{"compound": "Ti2SnB", "space_group": "P-6m2", "method": "r2SCAN meta-GGA", "unit cell volume [Å³]": 65.76, "number of formula units Z": 1}
{"compound": "La2O3", "space_group": "R-3c", "method": "DFT (PBEsol)", "volume of the unit cell (hexagonal axes, Z = 6) [Å³]": 515.8}
{"compound": "Y2HfO5", "space_group": "C2/c", "method": "HSE06 hybrid DFT", "conventional cell volume [Å³]": 450.9, "number of formula units Z": 4}
{"compound": "fcc argon", "space_group": "Fm-3m", "method": "rVV10", "volume of the unit cell [Å³]": 138.5, "number of atoms in the cell": 4}
{"compound": "GeBiSe3", "space_group": "R-3", "method": "PET-OMAD-S+D3(BJ) (machine-learned potential)", "cell volume V (hexagonal axes, 30 atoms) [Å³]": 749.9, "volume per atom [Å³]": 25.00}
{"compound": "CdZn2S2Se", "space_group": "R3m", "method": "r2SCAN-L", "conventional cell volume (hexagonal axes, Z = 3) [Å³]": 405.6}
{"compound": "Pd4Cu5", "space_group": "I4/mmm", "method": "r2SCAN meta-GGA", "unit cell volume (18 atoms) [Å³]": 236.5, "volume per atom [Å³]": 13.14}
{"compound": "silver bismuth disulfide", "space_group": "P3121", "method": "r2SCAN+rVV10", "volume of the conventional unit cell [Å³]": 271.4, "number of formula units Z": 3}
{"compound": "Na2Hg2O2ICl", "space_group": "Pmma", "method": "DFT (PBE)", "unit cell volume [Å³]": 400.6, "number of atoms in the cell": 16}
{"compound": "Li4InO2", "space_group": "R-3m", "method": "r2SCAN+rVV10", "conventional cell volume (hexagonal axes) [Å³]": 239.4, "number of formula units Z": 3}
{"compound": "LaYPtCu", "space_group": "Amm2", "method": "PET-MAD-S 1.6 (machine-learned potential)", "unit cell volume [Å³]": 187.8, "number of atoms in the cell": 8}
{"compound": "CsK2", "space_group": "P63/mmc", "method": "r2SCAN+rVV10", "unit cell volume [Å³]": 1076, "number of atoms in the cell": 12, "volume per atom [Å³]": 89.69}
{"compound": "LaMoO3", "space_group": "Pnma", "method": "HSE06 hybrid DFT", "unit cell volume (20 atoms) [Å³]": 262.6}
{"compound": "LiAgAl2Se4", "space_group": "I-4", "method": "r2SCAN meta-GGA", "volume of the unit cell (16 atoms) [Å³]": 383.5}
{"compound": "Si2GeSn", "space_group": "P-6m2", "method": "GFN1-xTB (tight binding)", "unit cell volume [Å³]": 196.9, "number of formula units Z": 2}
{"compound": "Hg2Zn5S4Se3", "space_group": "R3m", "method": "r2SCAN meta-GGA", "conventional cell volume (hexagonal axes, 42 atoms) [Å³]": 950.8}
{"compound": "Ir3Ge7", "space_group": "Im-3m", "method": "r2SCAN meta-GGA", "unit cell volume (Z = 4) [Å³]": 659.6}
{"compound": "Ba4AlSb4", "space_group": "P42/nmc", "method": "r2SCAN+rVV10", "unit cell volume [Å³]": 712.4, "number of formula units Z": 2, "volume per atom [Å³]": 39.58}
{"compound": "Li2TlAsSe4", "space_group": "I-42m", "method": "r2SCAN meta-GGA", "cell volume [Å³]": 411.3, "number of atoms in the cell": 16}
{"compound": "α-molybdenum monoboride", "method": "r2SCAN meta-GGA", "volume of the unit cell (Z = 8) [Å³]": 164.6}
{"compound": "SrMg4Zn", "space_group": "Cmcm", "method": "r2SCAN meta-GGA", "volume of the unit cell [Å³]": 606.7, "number of formula units Z": 4}
{"compound": "CoPt4Cu2", "space_group": "Cmmm", "method": "r2SCAN meta-GGA", "volume of the conventional unit cell [Å³]": 193.5, "number of atoms in the cell": 14}
{"compound": "Au3In5Sb", "space_group": "Imm2", "method": "PET-OMAD-S (machine-learned potential)", "unit cell volume [Å³]": 426.1, "number of formula units Z": 2}
{"compound": "Zn8Se2Te5S", "space_group": "Pm", "method": "PET-MAD-S 1.6 (machine-learned potential)", "conventional cell volume [Å³]": 413.6, "number of formula units Z": 1}